DFT results

compound & space group & system & method & remark & result \\
\hline
Pb6SeSTe4 & C2/m & - & DFT-LDA & - & formation enthalpy -0.42 eV per atom \\
rhombohedral Y$_{8}$SiSe$_{4}$S$_{3}$ & No. 166 & (01$\bar{1}$2) face, terminated by 2 Y over Se$_{2}$S$_{2}$ and, on the other side, terminated by Y$_{4}$SiSe$_{2}$S over 2 Y & r2SCAN meta-GGA & - & surface energy averaged over both terminations 0.70 J/m^2; mean surface stress (f$_{xx}$ + f$_{yy}$)/2 (tension positive) 1.5 N/m \\
VFeRhZn & F-43m & - & r2SCAN meta-GGA & - & plasma energy 2.04 eV; Fermi-surface rms average of v$_{F}$ 2.03 ×10⁵ m/s; product of resistivity and mean free path 26.4 ×10⁻¹⁶ Ω m² \\
cubic Ti$_{3}$AlO & No. 221 & (100) face, slab: large & RPBE & - & adsorption energy of atomic hydrogen at the GGA-RPBE level -0.40 eV \\
hexagonal LaCu$_{3}$Al$_{2}$ & No. 191 & - & rev-vdW-DF2 & doubtful & D(E) averaged from about 0.2 eV below to about 0.2 eV above E$_{F}$ 0.530 states/eV per atom \\
qtz-C$_{8}$H$_{4}$F$_{6}$N$_{4}$Zn & - & - & r2SCAN+rVV10 & - & convex hull distance ΔE$_{hull}$ 264 meV/atom; cohesion energy 4.91 eV per atom; mass density 2.11 g cm⁻³ \\
monoclinic Ba$_{2}$CuO$_{2}$Se & No. 12 & - & r2SCAN meta-GGA & - & formation enthalpy -1.95 eV per atom \\
triclinic Mg$_{2}$HfZr$_{3}$N$_{6}$ & No. 2 & (1$\bar{2}$1) face & r2SCAN meta-GGA & - & WF 2.20 eV \\
Pb2Au4O8(O2) & C2/m & - & r2SCAN+rVV10 & - & formation enthalpy -0.42 eV per atom \\
monoclinic RbTl$_{2}$PaSe$_{4}$ & No. 10 & - & r2SCAN shifted to the HSE06 gap with spin–orbit coupling & - & static refractive index n(0) 2.66; high-frequency dielectric constant ε$_{∞}$ 7.06; index of refraction n for 589 nm light 2.99; long-wavelength birefringence 0.338; double refraction for 589 nm light 0.496; photon energy at which the direct absorption coefficient reaches 1 μm⁻¹ 1.79 eV \\
monoclinic Ti$_{4}$Nb$_{2}$CN$_{5}$ & No. 12 & (100) face, 4.5 Å film & HSE06 hybrid DFT & doubtful: it includes the strain energy of another functional's geometry & surface energy γ 2.76 J/m^2 \\
hexagonal WOsB$_{4}$ & No. 187 & - & DFT-LDA & - & TD-DFT reflectivity R at λ = 58.4 nm 42.5 %; TD-DFT reflectivity R at λ = 30.4 nm 0.90 %; attenuation length at a wavelength of 58.4 nm from time-dependent DFT 5.8 nm; attenuation length at a wavelength of 30.4 nm from time-dependent DFT 24.3 nm \\
rhombohedral Au$_{2}$HfS$_{3}$ & No. 166 & - & r2SCAN+rVV10 & - & theoretical band gap 0.00 eV \\
monoclinic Ba$_{4}$Te$_{2}$SeS & No. 10 & - & r2SCAN+rVV10 & - & K/μ 1.74; longitudinal wave speed c$_{L}$ 3.65 km s⁻¹; shear sound velocity 2.08 km s⁻¹; average elastic wave velocity v$_{m}$ 2.31 km s⁻¹; Debye temperature θ$_{D}$ 204 K; lower limit of lattice thermal conductivity 0.38 W m-1 K-1 \\
Rb2CaNp3O12 & C2/m & - & r2SCAN meta-GGA & - & theoretical band gap E$_{g}$ of the nonmetallic spin channel 1.16 eV \\
tetragonal Rb$_{2}$SrCaAs$_{2}$ & No. 115 & - & r2SCAN+rVV10 shifted to the HSE06 gap & - & theoretical onset–gap separation (E$_{onset}$ − E$_{gap}$) 0.47 eV; photon energy at which the direct absorption coefficient reaches 10 μm⁻¹ 2.63 eV; optical absorption coefficient for vertical transitions at a wavelength of 589 nm 0.079 per μm; maximum theoretical PV efficiency for a 0.5-micrometer-thick absorber (direct absorption only) 13.5 % \\